Simulation summary

According to r²SCAN, Tb₅OsIr [Cc] has a cell volume V of 730.0 Å³ and a number of formula units Z of 4.